DFT results

* Pt17Gd2 [R-3m, rhombohedral]: DFT (PBE) volume of the conventional unit cell (hexagonal axes, 57 atoms) 999.2 Å³
* ZnCuNiLu [R3m, rhombohedral]: r2SCAN meta-GGA unit-cell volume (hexagonal axes) 191.5 Å³, number of formula units Z 3
* α-cristobalite SiO2 [P41212, tetragonal]: CHGNet 0.3.0 (machine-learned potential) unit cell volume 186.5 Å³, number of atoms in the cell 12
* Ba2PTaS6 [R-3, rhombohedral]: DFT (PBE) unit cell volume (hexagonal axes) 694.3 Å³, number of atoms in the cell 30
* Fe2Si [P-3m1, trigonal]: r2SCAN meta-GGA unit cell volume 63.36 Å³, number of formula units Z 2, volume per atom 10.56 Å³
* NbInF6 [R-3, rhombohedral]: r2SCAN meta-GGA volume of the conventional unit cell (hexagonal axes) 457.2 Å³, number of atoms in the cell 24
* Mo3W2Ta4 [P-3m1, trigonal]: r2SCAN meta-GGA volume of the unit cell 149.4 Å³, number of atoms in the cell 9
* Cd4ZnS2Se3 [Imm2]: AM05 cell volume 520.1 Å³, number of formula units Z 2, volume per atom 26.01 Å³